Computed values

At the SevenNet-l3i5+D3(BJ) (machine-learned potential) level, BeIBr (Ima2) shows a cell volume of 347.0 Å³ and a number of atoms in the cell of 12.
At the r2SCAN+D3(BJ) level, InSbS2Se (P21/m) shows a cell volume (10 atoms) of 263.2 Å³ and a volume per atom of 26.32 Å³.
According to r2SCANh, Ti11Zr3Au2Sr16O48 (P1) has a cell volume (80 atoms) of 998.4 Å³.
At the PBE+U level, GaNiSr2F9 (P21) shows a cell volume (Z = 2) of 364.3 Å³ and a volume per atom of 14.01 Å³.
At the SOGGA level, V3B2 (P4/mbm) shows a cell volume of 95.87 Å³, a number of formula units Z of 2 and a volume per atom of 9.587 Å³.
At the SevenNet-l3i5 (machine-learned potential) level, AlNiTi (Amm2) shows a cell volume of 335.4 Å³, a number of atoms in the cell of 24 and a volume per atom of 13.97 Å³.
According to HSEsol, Ga3RhY3Si2 (P-62m) has a cell volume of 166.7 Å³ and a number of atoms in the cell of 9.
At the SevenNet-l3i5 (machine-learned potential) level, In2AgAu6Pd (P3m1) shows a cell volume of 207.9 Å³, a number of atoms in the cell of 10 and a volume per atom of 20.79 Å³.
According to DFT (LDA), PbCdSeTe (P3m1) has a cell volume of 276.4 Å³, a number of atoms in the cell of 8 and a volume per atom of 34.55 Å³.
According to DFT-PBEsol, Rb3KZn2Pb2 (Pm) has a cell volume of 306.3 Å³ and a number of formula units Z of 1.
According to DFT-HSE06, IrRuMo4WTa (Pmm2) has a cell volume of 123.1 Å³ and a number of formula units Z of 1.
At the SG4 level, Ta2H (I41/amd) shows a cell volume (Z = 8) of 300.4 Å³ and a volume per atom of 12.52 Å³.
According to DFT-PBE, cubic ZrN has a cell volume (Z = 4) of 97.02 Å³ and a volume per atom of 12.13 Å³.
At the DFT-HSE06 level, Ag3Ni2Ti3 (P-62m) shows a cell volume of 122.2 Å³ and a number of formula units Z of 1.
At the MACE-MPA-0 (machine-learned potential) level, B1 LaAs shows a cell volume of 238.7 Å³, a number of formula units Z of 4 and a volume per atom of 29.84 Å³.
At the DFT-r2SCAN level, FeAsTe (P21/c) shows a cell volume (Z = 4) of 215.0 Å³ and a volume per atom of 17.92 Å³.